We ran PBEsol on cobalt phosphosulfide (Pmn21, #31) and found that its unit-cell volume (Z = 2) is 78.25 Å³ and its volume per atom is 13.04 Å³.
When SrAg2Zn (R3m, #160) is calculated with r2SCAN, the unit-cell volume (hexagonal axes, 12 atoms) is 292.4 Å³.
We ran r2SCAN on Y2Cu3Zn (R-3m, #166) and found that its unit-cell volume (hexagonal axes, 18 atoms) is 311.9 Å³ and its volume per atom is 17.33 Å³.
We ran PBE+U on Li10CoSn3O12 (C2, #5) and found that its unit-cell volume (52 atoms) is 513.2 Å³ and its volume per atom is 9.870 Å³.
When ScSe2 (P-1, #2) is calculated with r2SCAN, the unit-cell volume (Z = 2) is 146.8 Å³.
When GaB3N2As2 (P-6m2, #187) is calculated with LDA, the unit-cell volume is 129.9 Å³ and the number of atoms in the cell is 8.
We ran r2SCAN+U on Ti2SnTaO8 (Cmmm, #65) and found that its unit-cell volume (24 atoms) is 271.2 Å³.
We ran PBEsol on Sn2GeSiO8 (Cmm2, #35) and found that its unit-cell volume (24 atoms) is 247.6 Å³.
When sodium antimonate (Pm-3m, #221) is calculated with LDA, the unit-cell volume is 59.05 Å³ and the number of formula units Z is 1.
When AgSbSn2 (P4/mmm) is calculated with r2SCAN+SOC, the unit-cell volume is 98.01 Å³ and the number of atoms in the cell is 4.
We ran r2SCAN+rVV10 on SnIF (Pnma, #62) and found that its unit-cell volume is 332.8 Å³ and its number of formula units Z is 4.
We ran PBEsol on Sc2SnO2 (I4/mmm) and found that its unit-cell volume (10 atoms) is 166.2 Å³.
We ran r2SCAN+U on YNMO (P21/c, #14) and found that its unit-cell volume is 217.0 Å³ and its number of formula units Z is 2.
We ran MS-B86bl on CaPbCdO2Cl2 (Cm, #8) and found that its unit-cell volume is 309.5 Å³ and its number of atoms in the cell is 14.
We ran PBEsol on Mg2RuH6 (Fm-3m, #225) and found that its unit-cell volume (Z = 4) is 284.6 Å³.
When Ag2In2Te3S (C2, #5) is calculated with r2SCAN+rVV10, the unit-cell volume (16 atoms) is 493.1 Å³.